Simulation summary

B33 HfNi (Cmcm) | DFT-r2SCAN | isochoric heat capacity (50 K): 16.6 J/(mol K) | isochoric heat capacity (100 K): 34.6 J/(mol K) | isochoric heat capacity (200 K): 45.2 J/(mol K) | isochoric heat capacity (298 K): 47.6 J/(mol K) | isochoric heat capacity (600 K): 49.4 J/(mol K) | isochoric heat capacity (1000 K): 49.6 J/(mol K)